Calculated properties

crystal & space group & case & theory & remark & result \\
\hline
BaIr₄S₈ & C2/m, no. 12 & - & HSE06 with spin–orbit coupling & - & number density of carriers of each sign without doping at 900 K 2.6e+16 per cm³ \\
LaYCN2O2 & P3m1 & at 20 GPa & vdW-DF-cx & - & atomic volume 13 Å³ per atom \\
LaAg₂Al₃ & P6/mmm, no. 191 & - & PET-OMAD-S (machine-learned potential) & - & bulk modulus K 82 GPa \\
Y0.2Sc1.8Si2O7 & C2/m & random alloy & r2SCAN meta-GGA & The cell didn't keep the structure that is given, since the atoms of one kind of site moved 0.09 Å together, so its values are those of a distorted form & ΔE_mix 2.3 meV atom⁻¹; interaction parameter Ω 0.139 eV per shared site; density 3.46 g/cm3; departure of the cell volume from Vegard's law (positive if larger) -0.2 % \\
VAl₂B₂O₇ & R32, no. 155 & tungsten at the vanadium position, 1/4 substitution & HSE06 hybrid DFT & - & computed E_LUMO − E_HOMO 1.581 eV; M_tot per cell 11 μB; maximum local spin moment 2.665 μB \\
K₂UOSe₃ & Immm, no. 71 & - & r²SCAN+rVV10 & - & electric field gradient V_zz at K 0.74 ×10²¹ V/m²; EFG asymmetry parameter η at the K site 0.64; K quadrupolar coupling constant C_Q (absolute value) 1.07 MHz; highest K NQR frequency 0.573 MHz; electric field gradient V_zz at O 1.78 ×10²¹ V/m²; EFG asymmetry parameter η at the O site 0.98 \\
Hf₂Co₂In & Immm, no. 71 & - & r2SCAN meta-GGA & - & magnetic moment at the Hf site -0.14 μB; magnetic moment at the Co site 1.12 μB \\
Ca4Ga2Ge5 & P2/m & - & r2SCAN meta-GGA & - & ω_p 3.46 eV; square root of the mean-square Fermi velocity 6.74 ×10⁵ m/s; figure of merit ρ_0λ 29.2 ×10⁻¹⁶ Ω m²; lowest plasma frequency ω_p 3.15 eV; maximum plasma frequency 3.72 eV; ρλ product along the best axis 24.7 ×10⁻¹⁶ Ω m² \\
La₃PdC & C2/m, no. 12 & - & r2SCAN meta-GGA & - & spectral reflectance R(λ) at 450 nm 46 %; spectral reflectance R(λ) at 550 nm 49 %; spectral reflectance R(λ) at 633 nm 51 %; spectral reflectance R(λ) at 650 nm 51 % \\
SiPN₃ & Cc, no. 9 & T/K = 300 & r2SCAN meta-GGA & - & κ_ph ∥ a 98 W/(m·K); lattice thermal conductivity along [010] 88 W/(m·K); lattice part of the thermal conductivity along c 100 W/(m·K) \\
CaAlTaO₅ & C2/c, no. 15 & hole-type charge carriers & HSE06 with spin–orbit coupling & - & thermopower at 600 K for a doping level of 1e+18 cm⁻³ 774 uV/K; thermopower at 600 K for a doping level of 1e+19 cm⁻³ 576 uV/K; thermopower at 600 K for a doping level of 1e+20 cm⁻³ 379 uV/K; thermopower at 600 K for a doping level of 1e+21 cm⁻³ 188 uV/K \\
In₅GaN₆ & P31m, no. 157 & - & r2SCAN meta-GGA & - & atomic volume 15 Å³ per atom \\
Na2FeSnS4 & I-4 & - & r²SCAN+rVV10 shifted to the HSE06 gap & - & zero-frequency electronic refractive index 2.15; ion-clamped dielectric constant 4.62; index of refraction n for 589 nm light 2.33; long-wavelength birefringence 0.065; refractive-index anisotropy at 589 nm 0.055; absorption threshold for vertical transitions at α = 1 μm⁻¹ 2.56 eV \\
Ca₃Zr₂SnN₆ & C2/m, no. 12 & T/K = 300 & r2SCAN meta-GGA & - & phonon frequency at 50% of cumulative κ_lat (grain size 100 nm) 116 1/cm; phonon frequency at 90% of cumulative κ_lat (grain size 100 nm) 298 1/cm \\
Cs3K3Pd2PtC6 & Cm & temperature: 300 & Boltzmann equation in r²SCAN & - & avg. lattice thermal conductivity (LTC) at 300 K with the r2SCAN meta-GGA 2.1 W/(m·K); minimum over directions of the lattice thermal conductivity κ_l at 300 K from r2SCAN Boltzmann transport 0.71 W/(m·K); ratio of maximum to minimum directional lattice thermal conductivity at 300 K from the Boltzmann transport equation with the r2SCAN functional 6.84; mean phonon Γ/ω at 300 K (r2SCAN BTE) 4.18 %; fraction of the phonon thermal conductivity carried by interband tunneling at 300 K (r2SCAN BTE) 16.11 % \\
La4SnSeS2 & I-4m2 & - & r2SCAN meta-GGA & - & atomic volume 29 Å³ per atom \\
Mn₂CoGe & Imm2, no. 44 & - & r2SCAN meta-GGA & - & resistivity × MFP, worst axis 55.0 ×10⁻¹⁶ Ω m² \\
Co₀.₆₈Ga₀.₂Zr₀.₁₂ metallic glass & - & - & r2SCAN meta-GGA & a learned potential made the glass & c_v (harmonic, 500 K) 0.374 J g⁻¹ K⁻¹; c_v (harmonic, 600 K) 0.377 J g⁻¹ K⁻¹ \\
LaCu₂In₅ & Immm, no. 71 & - & r2SCAN meta-GGA & - & ω_p 4.43 eV; square root of the mean-square Fermi velocity 7.61 ×10⁵ m/s; figure of merit ρ_0λ 20.0 ×10⁻¹⁶ Ω m²; lowest plasma frequency ω_p 3.73 eV; maximum plasma frequency 5.01 eV; ρλ product along the best axis 16.3 ×10⁻¹⁶ Ω m² \\
Ni₂Zn₃In & P6/mmm, no. 191 & - & r2SCAN meta-GGA & - & ω_p 6.20 eV; square root of the mean-square Fermi velocity 6.61 ×10⁵ m/s; figure of merit ρ_0λ 9.23 ×10⁻¹⁶ Ω m²; lowest plasma frequency ω_p 5.52 eV; maximum plasma frequency 7.37 eV; ρλ product along the best axis 7.31 ×10⁻¹⁶ Ω m² \\
cubic CeO₂(110)/tetragonal Si₃Ge(112) [diamond structure (110)] interface & - & - & r²SCAN+rVV10 with HSE06 band edges & - & valence band offset of the film with respect to the substrate -2.42 eV; conduction band offset of the film with respect to the substrate 0.23 eV \\
YScB₄ & Immm, no. 71 & - & r2SCAN meta-GGA & - & intrinsic resistivity at 300 K 13 μΩ cm \\
USnTe₄ & Imm2, no. 44 & (001) face & r²SCAN+rVV10 & perhaps lowered by a distortion & surface energy per unit area 0.2 J/m2 \\
SrInAgSSe2 & Cmcm & - & HSE06 hybrid DFT & - & computed bandgap energy 0.9 eV \\
In₅Ga₄Bi₂ & C2/m, no. 12 & - & r2SCAN meta-GGA & - & imaginary dielectric function ε_2 (interband only) at 0.5 eV 131; imaginary dielectric function ε_2 (interband only) at 0.75 eV 93; imaginary dielectric function ε_2 (interband only) at 1 eV 74; imaginary dielectric function ε_2 (interband only) at 1.25 eV 59; imaginary dielectric function ε_2 (interband only) at 1.5 eV 44; imaginary dielectric function ε_2 (interband only) at 2 eV 29 \\
LaIr2SnP & P4/nmm & - & r2SCAN meta-GGA & - & ω_p 3.56 eV; square root of the mean-square Fermi velocity 5.35 ×10⁵ m/s; figure of merit ρ_0λ 21.9 ×10⁻¹⁶ Ω m²; lowest plasma frequency ω_p 2.41 eV; maximum plasma frequency 4.01 eV; ρλ product along the best axis 17.5 ×10⁻¹⁶ Ω m² \\
InZrS₂ & R-3m, no. 166 & - & r²SCAN+rVV10 & - & L* value 65; a* coordinate in CIELAB color space 11; CIELAB b* (+ yellow, − blue) -13; CIELAB chroma C* 17 \\
NaGaCl4 & P212121 & - & r²SCAN and r²SCAN+rVV10 & - & largest linear electro-optic coefficient 0.40 pm/V; maximum n³r 1.77 pm/V; highest n³r normalized by the relative permittivity in the field direction 0.32 pm/V \\
sodium yttrium sulfate (NaY(SO₄)₂) & P2₁/m, no. 11 & - & r2SCAN meta-GGA & - & heat capacity per unit mass at constant volume and 298 K 0.649 J g⁻¹ K⁻¹ \\
BaVSeS₂ & Amm2, no. 38 & - & r2SCAN meta-GGA & - & computed bandgap energy 0.0 eV \\
MnInGaS₄ & R3m, no. 160 & T/K = 300 & r²SCAN+rVV10 & metallic, and in good metals electrons carry most of the heat; the lattice part leaves out scattering by electrons, so may be too high & κ_L along a in a single 100 nm grain 4.3 W/(m·K); lattice thermal conductivity along the b axis within a single 100 nm grain 4.3 W/(m·K); c-axis lattice thermal conductivity of a single 100 nm grain 0.73 W/(m·K) \\
MgPt3O6 & Cmmm & O vacancy, site 8p at 0.21 0.37 0 & r²SCAN with HSE06 band edges & - & spectral width of the emission at T = 300 K (e⁻ capture, initial q = 0) 0.25 eV \\